DFT results

With r2SCAN, we obtain for tetragonal Fe4Si3Ti (P4/mmm) (biaxially strained by -1% in the (001) plane) a strain-induced change in total energy of 4.068 meV/atom and a mean in-plane normal stress in the tension-positive convention of -5.860 GPa.
With r²SCAN+rVV10 shifted to the HSE06 gap, we obtain for monoclinic C14H16N2NiO6 (P2_1/c) a long-wavelength index of refraction of 1.74, an electronic dielectric constant of 3.02, a real refractive index (589 nm) of 1.77, a double refraction at long wavelengths of 0.236, a birefringence (λ = 589 nm) of 0.257 and a constringence of 34.
Calculations on monoclinic BF6InSn (C2) with HSE06 yield a calculated minimum direct band gap of 4.34 eV, a calculated E_gap with SO coupling of 3.70 eV and a calculated SOC-corrected minimum direct gap of 4.30 eV.
Calculations on monoclinic Al3Ca2Zn (Cm) with r2SCAN yield an imaginary part of the dielectric constant due to interband transitions at 0.5 eV of 24, an imaginary part of the dielectric constant due to interband transitions at 0.75 eV of 36, an imaginary part of the dielectric constant due to interband transitions at 1 eV of 22, an imaginary part of the dielectric constant due to interband transitions at 1.25 eV of 19, an imaginary part of the dielectric constant due to interband transitions at 1.5 eV of 27 and an imaginary part of the dielectric constant due to interband transitions at 2 eV of 30.
Calculations on FeGa2Se4 (I-4) with HSE06 yield an electronic dielectric constant of 6.64, an electronic zero-frequency reflectivity R(0) of 0.194 and an electronic polarizability of 26.7 Å³ per formula unit.
With r2SCAN, we obtain for monoclinic Hf4Mn3Rh (P2/m) a worst-axis ρ0λ of 36.0 ×10⁻¹⁶ Ω m².
With r²SCAN+rVV10, we obtain for hexagonal HgSe2V (P6_3/mmc) a calculated E_gap with SO coupling of 0.00 eV.
With r2SCAN, we obtain for triclinic AgF6HSr (P-1) an electron effective mass me* at 19° to [110] of 3.5 m0 and an electron effective mass me* at 25° to [10−1] of 7.7 m0.
Calculations on orthorhombic Cs3NaS2 (Ibam) with derived from AMSET without the carriers' screening of phonons (r²SCAN's bands fitted to HSE06's, with spin-orbit coupling), and from the phonons' Boltzmann equation (r²SCAN+rVV10) yield a figure of merit zT at 600 K and optimal electron doping, with κl scaled from its 300 K value of 0.188.
Calculations on tetragonal B8Cr5Ta4 (I4/m) with r2SCAN yield a density of 10.47 g cm⁻³, a decomposition energy (negative if stable) of 141 meV/atom, a cohesive energy Ec of 6.30 eV per atom and a N(EF) of 0.39 per eV per atom.
Calculations on InSn2Bi (Pmmn) with r²SCAN+rVV10 yield a reflectance at a wavelength of 450 nm of 85 %, a reflectance at a wavelength of 550 nm of 84 %, a reflectance at a wavelength of 633 nm of 83 % and a reflectance at a wavelength of 650 nm of 82 %.
Calculations on holes in trigonal B2BiFO4 (P3_2) with HSE06 + spin-orbit coupling yield a thermopower at room temperature for a doping level of 1e+18 cm⁻³ of 773 μV/K, a thermopower at room temperature for a doping level of 1e+19 cm⁻³ of 575 μV/K, a thermopower at room temperature for a doping level of 1e+20 cm⁻³ of 377 μV/K and a thermopower at room temperature for a doping level of 1e+21 cm⁻³ of 186 μV/K.
With r2SCAN, we obtain for monoclinic Ag2Al3Au5 (C2/c) a minimum Au–Al interatomic distance of 2.54 angstrom and a minimum Ag–Au interatomic distance of 2.85 angstrom.
With r2SCAN, we obtain for cubic In3Sn (Fm-3m) a nearest-neighbour In–In distance of 3.27 angstrom and a minimum In–Sn interatomic distance of 3.27 angstrom.
Calculations on Sc3Zr2 (C2/m) with r2SCAN yield a calculated E_gap of 0.00 eV.
Calculations on an Y_i center in tetragonal AgTe2Y (P-42_1m) with r²SCAN+rVV10 with HSE06 band edges (remark: further charges may be stable) yield a ZPL energy for hole capture by the +2 charge state of 0.87 eV, a structural relaxation energy after a defect of charge +2 captures a hole of 0.24 eV, an average phonon energy for hole capture in charge state +2 of 17 meV, a lower bound to the Huang-Rhys S factor for hole capture at a centre in charge state +2 of 14.4, a classical hole capture barrier from the configuration coordinate diagram (initial charge +2) of 0.40 eV and an emission maximum assuming radiative hole capture by a center of charge +2 of 0.62 eV.
Calculations on tetragonal AsBaCo2P (I4mm) with r2SCAN yield a N(EF) of 0.50 per eV per atom.
Calculations on tetragonal Al8Cu4Pr (I4/mmm) with r2SCAN yield an atomic volume of 15.3 Å³/atom.
With r²SCAN+U, we obtain for tetragonal F6Fr2KMn (I4/mmm) a main component Vzz of the EFG tensor at Mn of -8.76 ×10²¹ V/m², an asymmetry parameter of the electric field gradient at Mn of 0.00, an unsigned quadrupole coupling constant (QCC) of Mn of 69.9 MHz and a Mn NQR frequency ν_NQR (highest line) of 21.0 MHz.
With r²SCAN+rVV10 shifted to the HSE06 gap, we obtain for orthorhombic HgMgSe2 (Pmn2_1) a long-wavelength index of refraction of 2.54, an electronic dielectric constant of 6.44, a real refractive index (589 nm) of 2.77, a double refraction at long wavelengths of 0.060, a birefringence (λ = 589 nm) of 0.067 and an energy at which direct absorption first reaches 1 per micrometre of 1.39 eV.
Calculations on triclinic Au3CuPd8 (P1) with r2SCAN yield an average Bader volume per Pd atom of 15.1 Å3, an average Bader volume per Cu atom of 11.4 Å3 and an average Bader volume per Au atom of 17.1 Å3.
Calculations on Cu15Fe3Sc16AlTiO38N (Cm) with r²SCAN+U yield an atomic volume of 12.3 Å³/atom.
Calculations on Mg3RhGa (Pmmn) with r2SCAN yield a real permittivity ε′ at 633 nm of -5.4 and an optical dielectric constant (imaginary part, 633 nm) of 18.
With r2SCAN, we obtain for Tl3BS3 (P21/m) an elastic constant C11 of 19.6 GPa, an elastic constant C12 of 10.9 GPa, an elastic constant C13 of 12.5 GPa, an elastic constant C22 of 35.1 GPa, an elastic constant C23 of 12.2 GPa and an elastic constant C33 of 34.5 GPa.
Calculations on holes in orthorhombic GaLaOS2 (Pbcm) with r²SCAN + spin-orbit coupling yield a thermopower at room temperature for a doping level of 1e+18 cm⁻³ of 625 μV/K, a thermopower at room temperature for a doping level of 1e+19 cm⁻³ of 426 μV/K, a thermopower at room temperature for a doping level of 1e+20 cm⁻³ of 228 μV/K and a thermopower at room temperature for a doping level of 1e+21 cm⁻³ of 49 μV/K.
Calculations on monoclinic C6H8Mn3O10P2 (P2_1/c) with r²SCAN+rVV10 yield a Curie point temperature of 9.0 K, a mean-field ordering temperature of 50 K, a Weiss temperature θW of -77 K and a width of the magnon spectrum of 6.9 meV.
Calculations on tetragonal HfIn2Pd9 (P4/mmm) with r2SCAN yield a main component Vzz of the EFG tensor at Hf of -0.53 ×10²¹ V/m², an asymmetry parameter of the electric field gradient at Hf of 0.00, an unsigned quadrupole coupling constant (QCC) of Hf of 42.8 MHz, a Hf NQR frequency ν_NQR (highest line) of 9.18 MHz, a main component Vzz of the EFG tensor at In of 0.88 ×10²¹ V/m² and an asymmetry parameter of the electric field gradient at In of 0.00.
Calculations on rhombohedral Se8TaZr3 (R-3m) with r²SCAN+D4 yield a ΔEf of -1.38 eV per atom.
Calculations on rhombohedral Ce3N6U (R-3) with r2SCAN yield a calculated minimum direct band gap of 1.49 eV and a calculated E_gap with SO coupling of 1.28 eV.
Calculations on monoclinic Na2S3Zn2 (C2/c) with r2SCAN yield a ΔEf of -1.13 eV per atom.
Calculations on rhombohedral SSn5Te4 (R-3m) (biaxially strained by -1% in the (10-10) plane) with PBEsol yield an atomic volume of 29.1 Å³/atom.
With r2SCAN, we obtain for cubic CoHf2Mn (Fm-3m) a plasma energy of 3.39 eV, a root mean square (RMS) electron velocity on the Fermi surface of 4.50 ×10⁵ m/s and an electrical resistivity times electron MFP of 20.6 ×10⁻¹⁶ Ω m².